First-principles data

formula & space group & functional & remark & total magnetic moment per formula unit [μB] \\
\hline
MgI$_{2}$O$_{6}$ & P2$_{1}$, #4 & r²SCAN & - & 0.00 \\
NiPtBa$_{2}$O$_{6}$ & Fm$\bar{3}$m, #225 & mBEEF & - & 4.0 \\
Ni$_{5}$Pt$_{3}$ & I$\bar{4}$m2, #119 & HSE & doubtful: the cell isn't fully relaxed; another spin order may be lower & 5.77 \\
Au$_{4}$CuTa$_{5}$ & Cmmm, #65 & GGA-PBEsol & - & 0.00 \\
Mn$_{6}$Li$_{3}$As$_{5}$ & Imm2, #44 & r²SCAN & - & 0.20 \\
ZnCaAsH & P3m1, #156 & GGA-PBE & - & 0.00 \\
thulium magnesium boride TmMg7B16 & P6/mmm, No. 191 & GGA-PBEsol & 4f moments left out & 0.00 \\
Sr$_{2}$H$_{3}$Br & P$\bar{3}$m1, #164 & r²SCAN+rVV10 & - & 0.00 \\
Zr$_{4}$CoS$_{8}$ & Pm, #6 & r²SCAN & the magnetic order is undecided & 1.00 \\
MnNiSr$_{2}$O$_{6}$ & Fm$\bar{3}$m, #225 & r²SCAN+U & - & 3.0 \\
NaLi2Au2 & P4/mbm & r²SCAN & - & 0.00 \\
Nb$_{2}$N & P$\bar{3}$m1, #164 & r²SCAN & - & 0.00 \\
Lu$_{2}$BO$_{3}$F$_{3}$ & R32, #155 & HSE & - & 0.00 \\
Te4O11F2 & C2221 & r²SCAN & - & 0.00 \\
ReMo$_{3}$S$_{4}$Se$_{4}$ & P$\bar{6}$m2, #187 & DFT-LDA & - & 0.29 \\
BiSBr & Pmmn & r²SCAN+rVV10 & - & 0.00 \\